Computed values

## wurtzite aluminum antimonide (P6₃mc, #186)
r²SCAN+D3(BJ)-ATM+SOC results
conventional cell volume: 116.4 Å³
number of atoms in the cell: 4

## CeGdNi2As2 (P-3m1)
r²SCAN results
conventional cell volume (6 atoms): 114.0 Å³
volume per atom: 19.00 Å³

## L12 MnNi₃
GGA-PBEsol results
conventional cell volume (4 atoms): 43.03 Å³

## CrGa₂TeO₈ (Cmmm, #65)
SevenNet-0 (machine-learned potential) results
conventional cell volume (Z = 2): 258.0 Å³
volume per atom: 10.75 Å³

## Zn₄B₆O₁₂S (I4̄3m, #217)
r²SCAN results
conventional cell volume (Z = 2): 443.0 Å³

## Tl₂S (thallous sulfide) (C2/m, #12)
GGA-PBEsol results
conventional cell volume (12 atoms): 339.1 Å³

## AlInSb₂ (R3m, #160)
LDA results
conventional cell volume (hexagonal axes, 12 atoms): 375.5 Å³

## TaSe2 (Cmce)
r²SCAN+D3(BJ) results
conventional cell volume (24 atoms): 533.1 Å³
volume per atom: 22.21 Å³